1. LaIrAl2Si (space group I4mm): GGA-PBE cell volume (Z = 2) 195.3 Å³
2. CsNaFe2O4 (space group P2_1): r²SCAN unit cell volume 261.9 Å³, number of atoms in the cell 16
3. Ru2PtNiAl4 (space group P4/mmm): r²SCAN+rVV10 volume of the conventional unit cell 104.4 Å³, number of atoms in the cell 8, volume per atom 13.05 Å³
4. HfZrO4 (space group P2_1/m): r²SCAN unit cell volume (12 atoms) 250.9 Å³
5. KLaNi4Si4 (space group P4/mmm): r²SCAN volume of the conventional unit cell 177.4 Å³, number of atoms in the cell 10
6. LaAgSb2 (space group P4/nmm): LAK cell volume 229.0 Å³, number of formula units Z 2
7. TiW2CrN2 (space group P4mm): GGA-PBEsol volume of the unit cell (6 atoms) 65.73 Å³
8. RbKMg6Cd2P6 (space group Fmm2): GGA-PBEsol volume of the conventional unit cell 1515 Å³, number of atoms in the cell 64
9. Al2TaNbO8 (space group Cm): WC unit cell volume 284.7 Å³, number of formula units Z 2, volume per atom 11.86 Å³
10. TaSiAs (space group P4/nmm): GGA-PBE conventional cell volume (Z = 2) 98.09 Å³
11. high-temperature tetragonal La2NiO4: GAM conventional cell volume 196.1 Å³, number of atoms in the cell 14
12. ZnBe2F6 (space group C2/c): HSE volume of the unit cell 853.2 Å³, number of atoms in the cell 72
13. Li6CO (space group P-6m2): MACE-MPA-0 (machine-learned potential) volume of the conventional unit cell 79.25 Å³, number of formula units Z 1
14. W3TeSe5 (space group Cmc21): r²SCAN+rVV10 unit cell volume 777.2 Å³, number of atoms in the cell 36, volume per atom 21.59 Å³
15. PdAuNiSn2 (space group P3m1): GGA-PBEsol unit cell volume (Z = 1) 90.22 Å³
16. VCr2AlB4 (space group Pmmm): SevenNet-l3i5 (machine-learned potential) volume of the unit cell 70.98 Å³, number of formula units Z 1
17. Sb5AsP6 (space group P31m): HSE06+D3(BJ) unit cell volume (Z = 1) 282.6 Å³, volume per atom 23.55 Å³
18. TaW4Mo3 (space group Cmmm): EAM (force field) unit cell volume 256.5 Å³, number of atoms in the cell 16, volume per atom 16.03 Å³
19. Mo3Mg (space group Pm-3n): r²SCAN unit cell volume (Z = 2) 126.2 Å³
20. CdHg3Te4 (space group I-42m): LDA cell volume 528.7 Å³, number of formula units Z 2
21. orthorhombic ZnSiN2: CHGNet 0.3.0 (machine-learned potential) unit cell volume (Z = 4) 169.0 Å³, volume per atom 10.56 Å³
22. Be3CO (space group R-3): r²SCAN unit cell volume (hexagonal axes) 251.7 Å³, number of atoms in the cell 30, volume per atom 8.390 Å³
23. LiTiS2 (space group R3m): LDA unit cell volume (hexagonal axes, 12 atoms) 182.5 Å³
24. Zr3HfSe8 (space group P-4m2): GGA-PBEsol conventional cell volume 278.2 Å³, number of formula units Z 1
25. MgCu3S4 (space group P4mm): SevenNet-l3i5 (machine-learned potential) unit cell volume (Z = 1) 144.5 Å³, volume per atom 18.06 Å³
26. rhombohedral BiI3 (space group R-3): r²SCAN+rVV10 conventional cell volume (hexagonal axes, Z = 6) 1030 Å³
27. Ag2GeSiTe4 (space group Fmm2): GGA-PBEsol cell volume 945.6 Å³, number of formula units Z 4
28. B2 ScRh: r²SCAN conventional cell volume (2 atoms) 33.08 Å³
29. Cd2Sn2P3Sb (space group C2): r²SCAN cell volume (16 atoms) 442.0 Å³
30. Ti3NbZn8 (space group P3m1): r²SCAN unit cell volume (12 atoms) 177.0 Å³
31. SiSe2 (space group P6_3/mmc): PBE+D3(BJ) unit cell volume 118.4 Å³, number of formula units Z 2, volume per atom 19.74 Å³
32. ScBiAl2O6 (space group R3): MACE-MPA-0 (machine-learned potential) cell volume V (hexagonal axes, Z = 3) 324.2 Å³